We ran MACE-MPA-0+D3(BJ) (machine-learned potential) on Be2Hg4TeSe5 (Cm) and found that its transverse acoustic velocity vT in polycrystalline form is 1.571 km/s and its Debye temperature ΘD from the average sound velocity is 179.3 K.

When Fe2Pd4CuPt (Cmmm) is calculated with EAM (force field), the transverse acoustic velocity vT in polycrystalline form is 2.172 km/s and the Debye temperature ΘD from the average sound velocity is 304.9 K.

We ran DFT-LDA on ZrTiCo2Ni12 (I4/mmm) and found that its transverse acoustic velocity vT in polycrystalline form is 3.202 km/s and its Debye temperature ΘD from the average sound velocity is 482.5 K.

When Zn2AlGa3O8 (R-3m) is calculated with MACE-MPA-0 (machine-learned potential), the transverse acoustic velocity vT in polycrystalline form is 3.722 km/s and the Debye temperature ΘD from the average sound velocity is 564.4 K.

We ran DFT (PBEsol) on In3Ga4P2As5 (Cm) and found that its transverse acoustic velocity vT in polycrystalline form is 2.654 km/s and its Debye temperature ΘD from the average sound velocity is 304.0 K.

We ran DFT (PBEsol) on Sc2BiSbO8 (Immm) and found that its transverse acoustic velocity vT in polycrystalline form is 3.630 km/s and its Debye temperature ΘD from the average sound velocity is 522.0 K.

We ran MACE-MPA-0 (machine-learned potential) on Fe8Si7Ge (R3) and found that its transverse acoustic velocity vT in polycrystalline form is 4.255 km/s and its Debye temperature ΘD from the average sound velocity is 630.7 K.

We ran MACE-MPA-0 (machine-learned potential) on Hf3TaTi6Ir2 (R3m) and found that its transverse acoustic velocity vT in polycrystalline form is 2.373 km/s and its Debye temperature ΘD from the average sound velocity is 303.2 K.

We ran PET-OMat-S (machine-learned potential) on Ag2CdSiSe2Te2 (Pc) and found that its transverse acoustic velocity vT in polycrystalline form is 1.643 km/s and its Debye temperature ΘD from the average sound velocity is 178.1 K.

When Al3PAs2 (P3m1) is calculated with DFT (PBEsol), the transverse acoustic velocity vT in polycrystalline form is 3.490 km/s and the Debye temperature ΘD from the average sound velocity is 412.9 K.

We ran DFT (PBEsol) on Ca2Cd2SiGe (Imma) and found that its transverse acoustic velocity vT in polycrystalline form is 2.641 km/s and its Debye temperature ΘD from the average sound velocity is 307.8 K.

When Sn3Si2 (Imma) is calculated with DFT (r2SCAN), the transverse acoustic velocity vT in polycrystalline form is 2.711 km/s and the Debye temperature ΘD from the average sound velocity is 293.0 K.

We ran r2SCAN+rVV10 on In2GeCl2Br2 (Immm) and found that its transverse acoustic velocity vT in polycrystalline form is 1.442 km/s and its Debye temperature ΘD from the average sound velocity is 156.9 K.

When Ag4InSn3Sb4 (Pm) is calculated with PET-OMAD-S (machine-learned potential), the transverse acoustic velocity vT in polycrystalline form is 1.115 km/s and the Debye temperature ΘD from the average sound velocity is 132.6 K.

We ran MACE-MPA-0 (machine-learned potential) on Gd3CuAg2O6 (C2/m) and found that its transverse acoustic velocity vT in polycrystalline form is 2.116 km/s and its Debye temperature ΘD from the average sound velocity is 274.7 K.

When BaSr3Ca4Sb4 (Amm2) is calculated with DFT (PBEsol), the transverse acoustic velocity vT in polycrystalline form is 2.385 km/s and the Debye temperature ΘD from the average sound velocity is 242.2 K.

When Bi2AsSeS (C2/m) is calculated with DFT (PBEsol), the transverse acoustic velocity vT in polycrystalline form is 1.628 km/s and the Debye temperature ΘD from the average sound velocity is 182.4 K.

We ran SevenNet-0 (machine-learned potential) on Zr3Te2Se (R32) and found that its transverse acoustic velocity vT in polycrystalline form is 2.263 km/s and its Debye temperature ΘD from the average sound velocity is 265.1 K.

We ran DFT (PBEsol) on CoPtCu6 (P-6m2) (with the lattice vectors of CoPtNi6) and found that its transverse acoustic velocity vT in polycrystalline form is 2.382 km/s and its Debye temperature ΘD from the average sound velocity is 358.8 K.

We ran MACE-MPA-0 (machine-learned potential) on Sr2Pb4Te3Se3 (C2/m) and found that its transverse acoustic velocity vT in polycrystalline form is 1.765 km/s and its Debye temperature ΘD from the average sound velocity is 181.1 K.

When Cd2Hg2SSe3 (Pm) is calculated with Stillinger-Weber (force field), the transverse acoustic velocity vT in polycrystalline form is 1.951 km/s and the Debye temperature ΘD from the average sound velocity is 215.8 K.

We ran PET-OMat-S (machine-learned potential) on MnFe2CoNi6 (P2_1/m) and found that its transverse acoustic velocity vT in polycrystalline form is 3.154 km/s and its Debye temperature ΘD from the average sound velocity is 468.0 K.

We ran DFT (r2SCAN) on Ti2FeIrCo2Al2 (P-4m2) (remark: doubtful) and found that its transverse acoustic velocity vT in polycrystalline form is 3.762 km/s and its Debye temperature ΘD from the average sound velocity is 530.3 K.

We ran EAM (force field) on CoPd2Ni9 (I4/mmm) (I4/mmm order with 67% unlike pairs) and found that its transverse acoustic velocity vT in polycrystalline form is 2.691 km/s and its Debye temperature ΘD from the average sound velocity is 395.7 K.